Calculated properties

LDA predicts that D022 TiAl₃ has a density of states within about 0.2 eV of the Fermi level of 0.428 states/eV per atom and a mean Fermi velocity of 4.650 10⁵ m/s. r2SCAN with HSE06 band edges predicts that a manganese-for-zinc substitution (Mn_Zn) in cubic ordered ZnSe₀.₂₅S₀.₇₅ (No. 215) (under the most favorable growth conditions for the defect) has a formation energy with Fermi level at valence band top (charge -1) of 3.94 eV. r2SCAN+U predicts that triclinic BaCoNb₂O₈ (barium cobalt niobium oxide) (No. 2) (at T = 300 K) has a lattice thermal conductivity of 1.7 W/(m K), an isotopically pure lattice thermal conductivity of 1.7 W/(m K), a lattice thermal conductivity in 100 nm grains of 1.5 W/(m K), a lattice thermal diffusivity of 0.80 mm²/s, an isochoric heat capacity of 2.13 MJ/(m³ K) and a heat capacity weighted anharmonic linewidth percent of frequency of 3.5. TPSSh predicts that α-AgGaO2 (R-3m) has a theoretical band gap of 1.48 eV. Measurements on it find a band gap of 2.38 eV (α, delafossite). HLE17 gives A15 V₃Ir a density of states within about 0.4 eV of the Fermi level of 1.040 states/eV per atom. r2SCAN+D3(BJ) gives a freestanding sheet of monoclinic ordered Hf₀.₅Zr₀.₅S₂ (No. 15) (1 ML) a cleavage energy of 0.33 J/m². r2SCAN+rVV10 predicts that a TaS₂(0001) [P6₃/mmc]/NiSi₃P₄(101) [I4̄2m] stack (remark: this method failed a lab check: work of separation) has a work of separation of 0.644 J/m². HSE06 gives K2TlBO3 (Pmmn) a theoretical band gap of 3.49 eV. r2SCAN+rVV10 predicts that monoclinic C₁₈H₂₄N₆NiS₄ (No. 5) has an electron density of states mass of 12 m_e, an effective density of conduction states at 300 K of 9.8e+20 per cm³, a distance to the next conduction band of 0.35 eV, a hole density of states mass of 14 m_e, an effective density of valence states at 300 K of 1.4e+21 per cm³ and a distance to the next valence band of 0.25 eV. r2SCAN+rVV10 gives orthorhombic KAlSiSe₄ (No. 23) a shear modulus of 13 GPa and a Young's modulus of 33 GPa. PBEsol gives a chlorine-for-bromine substitution (Cl_Br) in rhombohedral CsTlBr₂ (cesium thallium bromide) (No. 166) (1 of 14 replaced) a substitution energy of -0.19 eV. r2SCAN predicts that orthorhombic Th₄Sb₃N₄ (No. 38) has a states at Fermi level with spin-orbit coupling of 0.14 per eV per atom.